Simulation summary

Q: What does DFT-r2SCAN give for ruthenium-99 Mössbauer spectra of NiRu2Ir6 (space group C2/m, #12)?
A: The Ru IS vs. Ru metal is -0.15 mm/s, the Ru quadrupole interaction eQV_zz is -0.14 mm/s, the electric field gradient (EFG) Vzz at ruthenium nuclei is -1.76 ×10²¹ V/m² and the Ru quadrupolar asymmetry parameter ηQ is 0.00.